Simulation summary

- monoclinic FeIrTe4 (space group P21/c): r²SCAN unit cell volume 278.9 Å³, number of formula units Z 2